r²SCAN+rVV10 predicts that Hg3ZnSe4 (space group I-42m) has a density of states at the Fermi level with spin-orbit coupling of 0.00 per eV per atom.

r²SCAN+rVV10 predicts that BaTeF (space group C2/m) (at 300 K) has a frequency at which the normalised accumulated lattice thermal conductivity for 100 nm crystallites reaches 50% of 48 cm^-1 and a frequency at which the normalised accumulated lattice thermal conductivity for 100 nm crystallites reaches 90% of 98 cm^-1.

r²SCAN gives orthorhombic CsAgCuTaTe4 (space group Ama2, no. 40) an E_f of -0.6 eV/atom.

r²SCAN gives orthorhombic W2MoMnB4 (space group Pmm2, no. 25) a Mn-projected spin moment magnitude from a calculation with spin-orbit coupling of 2.50 μ_B and a net μ_spin (SOC) of 2.61 μB per formula unit.

G₀W₀@r²SCAN gives Zn4SeS3 (space group R3m) an onset energy of fast electron-initiated impact ionization (G0W0) of 8.48 eV, a calculated G₀W₀ QP energy gap taken as input to the ionization rates of 3.02 eV, an onset energy of fast impact ionization for holes (G0W0) of 12.7 eV and a one-shot GW lifetime of electrons 15 eV above the bottom of the conduction band of 0.71 fs.

r²SCAN+rVV10 gives zinc-blende CdTe (space group F-43m) a splitting of the top two valence bands of 0.00 eV.

r²SCAN+U+rVV10 gives TlNiFe2Cl8 (space group Cm) a density of states effective mass for electrons of 9.8 m₀, an effective density of states in the conduction band at 300 K of 7.7e+20 cm⁻³, a gap to the next-higher conduction band in the same spin channel of 0.04 eV, an energy offset to the CBM of the other spin channel of 1.07 eV, a hole eff. mass of 14 m₀ and a hole density-of-states effective mass of 11 m₀.

r²SCAN+rVV10 predicts that C12H12N2O7 (space group P21212) has an electron effective mass along [100] of 1.7 m₀, an effective mass of electrons along the crystallographic c axis of 2.1 m₀ and an electron effective mass along b of 37 m₀.

r²SCAN+rVV10 predicts that P63mc CuI(0001)A on P63/mmc MoSe2(0001) has an ideal work of separation of 0.295 J/m^2, a minimum interfacial distance of 2.49 Å and a dipole-induced potential shift at the interface of 0.649 eV.

r²SCAN predicts that orthorhombic NiPdB (space group Fdd2, no. 43) has a nickel 3d occupation number per atom of 8.8, a centre of gravity of the occupied Ni 3d states with respect to the Fermi energy of -2.49 eV, a palladium 4d occupation number per atom of 9.2, a centre of gravity of the occupied Pd 4d states with respect to the Fermi energy of -3.62 eV, a boron 2p occupation number per atom of 2.5 and a centre of gravity of the occupied B 2p states with respect to the Fermi energy of -4.62 eV.

r²SCAN with HSE06 band edges gives interstitial O in Ca9CdO10 (space group C2/m) (in the growth that favours it most) a formation energy at the VBM for charge state +2 of 2.06 eV, a formation energy at the VBM for charge state +1 of 1.74 eV, a formation energy at the VBM for charge state 0 of 2.42 eV, a formation energy at the VBM for charge state -1 of 5.96 eV and a formation energy at the VBM for charge state -2 of 9.07 eV.

LAK predicts that monoclinic Li3PTeSe3 (space group Cm, no. 8) ((100) in-plane biaxial strain of -0.75%) has a calculated direct gap Eg,dir of 2.262 eV.